NaLiBa2H6 (Fm-3m) | DFT-r2SCAN | energy above hull (E_hull) 13 meV atom⁻¹ | cohesive energy 2.62 eV atom⁻¹ | crystal density 3.71 g/cm3
AgSeO4 (P-1) | DFT-r2SCAN | energy above hull (E_hull) 28 meV atom⁻¹ | cohesive energy 3.26 eV atom⁻¹ | crystal density 4.54 g/cm3
Cu6SnO8 (Fm-3m) | DFT-r2SCAN | energy above hull (E_hull) 51 meV atom⁻¹ | cohesive energy 4.23 eV atom⁻¹ | crystal density 5.46 g/cm3 | spin-orbit-corrected formation energy per atom -0.938 eV atom⁻¹
AsSeI (P2_1/c) | r2SCAN+rVV10 | energy above hull (E_hull) 0.0 meV atom⁻¹ | cohesive energy 2.59 eV atom⁻¹ | crystal density 5.18 g/cm3 | spin-orbit-corrected formation energy per atom -0.181 eV atom⁻¹
GeOSe (P-4) | DFT-r2SCAN | energy above hull (E_hull) 120 meV atom⁻¹ | cohesive energy 4.03 eV atom⁻¹ | crystal density 4.39 g/cm3
CuMn2Fe3(PO4)6 (P1) | r2SCAN+U | energy above hull (E_hull) 86 meV atom⁻¹ | crystal density 3.55 g/cm3
CuCoAs2O7 (P1) | r2SCAN+U | energy above hull (E_hull) 34 meV atom⁻¹ | crystal density 4.84 g/cm3
SbNS2F6 (C2/m) | r2SCAN+rVV10 | energy above hull (E_hull) 68 meV atom⁻¹ | cohesive energy 3.57 eV atom⁻¹ | crystal density 3.25 g/cm3 | spin-orbit-corrected formation energy per atom -1.656 eV atom⁻¹